Simulation summary

Formula	Symmetry	System	Method	Result
RhCuAl4	R-3m	-	HSE12	density of states within about 0.2 eV of the Fermi level 0.300 states/eV per atom
FeHfSbO6	P4_2nm, #102	T/K = 300	r2SCAN+U	frequency below which heat is carried (50%) 71 cm-1; frequency below which heat is carried (90%) 194 cm-1